Simulation summary

We ran r²SCAN on LiBeAs (space group No. 129) and found that its unit cell volume is 86.52 Å³ and its number of formula units Z is 2. We ran MS-B86bl on In3Al3P5Sb (space group No. 156) and found that its volume of the conventional unit cell (Z = 1) is 296.3 Å³ and its volume per atom is 24.69 Å³. We ran r²SCAN on HfW3 (space group No. 123) and found that its conventional cell volume is 67.35 Å³ and its number of atoms in the cell is 4. We ran PBEsol on MnLi5 (space group No. 65) (remark: not the ground state) and found that its unit cell volume (12 atoms) is 213.9 Å³. When barium zincate (space group No. 152) is calculated with r2SCAN+rVV10, the conventional cell volume (12 atoms) is 199.0 Å³ and the volume per atom is 16.58 Å³. We ran PBEsol on ZrHfSiN (space group R3m) and found that its volume of the conventional unit cell (hexagonal axes, 12 atoms) is 179.8 Å³. When Mg2Rh3In (space group No. 65) is calculated with r²SCAN, the unit cell volume is 184.0 Å³ and the number of formula units Z is 2. We ran PET-OMat-S (machine-learned potential) on rubidium graphite (space group No. 191) and found that its unit-cell volume (9 atoms) is 125.4 Å³. When Cr2RuSb6 (space group No. 58) is calculated with r2SCAN+rVV10, the unit-cell volume (Z = 2) is 402.8 Å³ and the volume per atom is 22.38 Å³. When CoPb (space group No. 221) is calculated with PBEsol, the unit cell volume (2 atoms) is 34.14 Å³. We ran r²SCAN on Sr3LuScO6 (space group No. 167) and found that its unit-cell volume (hexagonal axes) is 968.2 Å³ and its number of atoms in the cell is 66. We ran r²SCAN on TaCuGe (space group P4/nmm) and found that its unit cell volume is 87.46 Å³ and its number of atoms in the cell is 6. We ran HSE06 on ordered Sn1.5Si1.5Pb (space group No. 38) and found that its cell volume (16 atoms) is 482.4 Å³. When HoFeC2 (space group Amm2) is calculated with r²SCAN, the unit-cell volume (8 atoms) is 96.96 Å³. We ran OFR2 on Zn6S2SeTe3 (space group No. 8) and found that its unit-cell volume is 571.1 Å³ and its number of atoms in the cell is 24. We ran vdW-DF3-opt1 on Ta2Mo5 (space group No. 139) and found that its volume of the unit cell is 224.7 Å³, its number of formula units Z is 2 and its volume per atom is 16.05 Å³. When LaSc6Zr2 (space group P-6m2) is calculated with r²SCAN, the unit cell volume (Z = 1) is 233.2 Å³. When antifluorite magnesium germanide (space group No. 225) is calculated with r²SCAN, the unit-cell volume is 256.7 Å³ and the number of atoms in the cell is 12. We ran PBEsol on SrTi3O7 (space group P21/m) and found that its volume of the unit cell (Z = 2) is 265.8 Å³. We ran SevenNet-0 (machine-learned potential) on zircon-type lutetium orthovanadate and found that its conventional cell volume (Z = 4) is 313.9 Å³. We ran PET-OMat-S (machine-learned potential) on Zr2Mo5CrN8 (space group No. 10) and found that its cell volume V (Z = 1) is 166.6 Å³. When Au7Co (space group No. 225) is calculated with MACE-MPA-0 (machine-learned potential) (remark: not the ground state), the unit cell volume (32 atoms) is 556.7 Å³. When AsPN2Cl4 (space group Cm) is calculated with PBE+D3(BJ), the unit cell volume is 380.9 Å³, the number of atoms in the cell is 16 and the volume per atom is 23.81 Å³. We ran rVV10 on cobalt(II) chloride (space group No. 164) and found that its conventional cell volume is 62.06 Å³ and its number of formula units Z is 1.